First-principles data

B2 LaIn by DFT (PBE) → cell volume V 62.22 Å³, number of formula units Z 1
triclinic SiGeN2O in #1 by DFT (PBEsol) → unit cell volume 123.0 Å³, number of formula units Z 2, volume per atom 12.30 Å³
cubic KVCl6 in #216 by r2SCAN+D3(BJ)-ATM → unit cell volume 877.3 Å³, number of atoms in the cell 32
tetragonal Cs2CdO2 in #139 by DFT (PBE) → unit-cell volume (Z = 2) 299.1 Å³, volume per atom 29.91 Å³
trigonal Ga2NP in #156 by RPBE → conventional cell volume 66.22 Å³, number of atoms in the cell 4, volume per atom 16.55 Å³
cubic Li2S by DFT (PBE) → cell volume (12 atoms) 185.3 Å³
TaNbBi2 in Imm2 by LAK → unit cell volume 193.0 Å³, number of atoms in the cell 8, volume per atom 24.13 Å³
tetragonal Ti4Re2Co3Be in #123 by r2SCAN meta-GGA → unit cell volume 132.6 Å³, number of formula units Z 1
hexagonal HfIrGa in #189 by r2SCAN meta-GGA → unit cell volume (9 atoms) 149.8 Å³
tetragonal Cd3Hg2Se5 in #119 by r2SCAN meta-GGA → cell volume 582.5 Å³, number of formula units Z 2, volume per atom 29.13 Å³
cubic LiPdIn2 in #225 by PET-OMAD-S (machine-learned potential) → conventional cell volume (16 atoms) 276.5 Å³, volume per atom 17.28 Å³
tetragonal MgCd4Te5 in #119 by AM05 → unit-cell volume 700.6 Å³, number of formula units Z 2, volume per atom 35.03 Å³
CuBSe2 in P3m1 by DFT (PBE) → cell volume (Z = 1) 72.47 Å³
monoclinic Sr4PbTe3Se2 in #8 by DFT (PBEsol) → volume of the conventional unit cell (Z = 2) 663.1 Å³
β-cristobalite SiO2 in #122 by SCAN+rVV10 → cell volume V (12 atoms) 175.9 Å³, volume per atom 14.66 Å³
Sb in Pm-3m by DFT (PBE) (remark: doubtful) → volume of the unit cell 30.11 Å³, number of atoms in the cell 1
hexagonal InB5N6 in #187 by PBE+D3(BJ) → cell volume (Z = 1) 137.1 Å³
orthorhombic HfZrLiCuSn4 in #25 by r2SCAN meta-GGA → unit cell volume (Z = 1) 161.2 Å³, volume per atom 20.15 Å³
orthorhombic YSc2Ge4 in #71 by HSE06 hybrid DFT → cell volume 278.6 Å³, number of formula units Z 2
tetragonal Li3UO4 in #139 by HSE06 hybrid DFT → unit-cell volume (16 atoms) 166.6 Å³
cubic Mg4Rh8AlSi3 in #221 by MACE-MPA-0 (machine-learned potential) → volume of the unit cell (Z = 1) 219.5 Å³
orthorhombic NiWO(PO4)2 in #62 by r2SCAN+U → volume of the conventional unit cell (52 atoms) 689.0 Å³
rhombohedral Sr4Co3TeO12 in #148 by r2SCAN+U → unit cell volume (hexagonal axes, 60 atoms) 708.0 Å³
orthorhombic NiCu in #38 by RPBE → conventional cell volume 46.94 Å³, number of atoms in the cell 4
monoclinic InGaP2 in #8 by DFT (PBEsol) → unit cell volume 542.8 Å³, number of formula units Z 6
rhombohedral ordered Sn0.375Ge0.625 in #146 by SevenNet-0 (machine-learned potential) → unit cell volume (hexagonal axes, 24 atoms) 621.2 Å³
triclinic GaAlTeSSe in #1 by r2SCAN+D3(BJ) → conventional cell volume (10 atoms) 258.8 Å³
orthorhombic Sc2Co3RhSn2 in #69 by r2SCAN meta-GGA → volume of the conventional unit cell 496.1 Å³, number of atoms in the cell 32
orthorhombic Ba4Ti3O10 in #42 by r2SCAN meta-GGA → conventional cell volume 951.3 Å³, number of formula units Z 4
triclinic Zr4Ru in #2 by BEEF-vdW → cell volume 104.3 Å³, number of formula units Z 1
hexagonal HfZr2O in #194 by r2SCAN meta-GGA → volume of the unit cell (Z = 2) 141.9 Å³
tetragonal TiIr2In in #123 by r2SCAN+rVV10 → unit cell volume 62.99 Å³, number of formula units Z 1